DFT results

MgZnNBr (space group Pna21) by r2SCAN → volume per atom 19.1 Å³/atom
Sn2Ge3Se5 (space group Immm), -1.5% biaxial strain in the (001) plane by PBEsol → total energy per atom referenced to zero strain 4.446 meV atom⁻¹, mean biaxial stress (tension positive) -1.989 GPa
C10H8Br2N2Pb (space group C2/c) by r²SCAN+rVV10 → conduction-band density-of-states effective mass 2.4 m_0, 300 K effective density of conduction-band states NC 9.4e+19 cm⁻³, energy offset of the second conduction band from the first 0.73 eV, effective mass of a hole (m*h) 2.9 m_0, DOS effective mass m*_DOS (holes) 2.5 m_0, effective density of states for holes at room temperature 1e+20 cm⁻³
Mn2Fe7 (space group P-3m1) by r2SCAN → shear modulus G 51 GPa
ordered Cd0.2Zn0.8Te0.8S0.2 (space group I-4) by HSE06 → E_form -0.65 eV/atom
SrInN (space group P4/nmm) by LDA → lowest optical phonon frequency at Γ (imaginary shown as negative) 91.96 cm⁻¹
KAg2SbO4 (space group P4122) by r2SCAN → E_form -1.13 eV/atom
Tm2Cu2O5 (space group Pna21) by r2SCAN → square root of the per-axis mean-square displacement (MSD) of Tm at 298 K 0.068 angstrom, square root of the per-axis mean-square displacement (MSD) of Cu at 298 K 0.079 angstrom, square root of the per-axis mean-square displacement (MSD) of O at 298 K 0.078 angstrom
Y2NI3 (space group C2/m) by r²SCAN+rVV10 → E_hull 45 meV atom⁻¹, E_coh per atom 4.69 eV/atom, density 5.16 g/cm³, ΔEf with SOC -1.703 eV/atom
Sr6MnIn(BO3)6 (space group P-1), at 300 K by r²SCAN+U → phonon thermal conductivity (κph) 2.4 W/m-K, κL (isotopically pure) 2.4 W/m-K, lattice thermal conductivity at a grain size of 100 nm 1.9 W/m-K, thermal diffusivity α (lattice only) 1.0 mm²/s, volumetric specific heat at constant volume 2.34 MJ/(m³ K), anharmonic phonon linewidth as a percentage of phonon frequency (weighted by heat capacity) 2.4
Tc4Os4CN (space group R-3m) by r2SCAN → 1/α at 30.4 nm (TDDFT) 20.9 nm, 1/α at 58.4 nm (TDDFT) 3.9 nm, reflectance at a wavelength of 30.4 nm from time-dependent density functional theory 0.73 %, reflectance at a wavelength of 58.4 nm from time-dependent density functional theory 37.3 %
Y3Rh2IrZn3 (space group P-62m) by r2SCAN → unscreened Drude plasma energy 3.69 eV, smallest principal Drude plasma energy ħω_p 3.56 eV, energy of the lowest plasmon mode 13.83 eV, negative of the ratio of the real to the imaginary part of the permittivity at 633 nm 0.08, solar energy absorption of an opaque layer 39 %, fraction of daylight transmitted by a 10-nm-thick film 21 %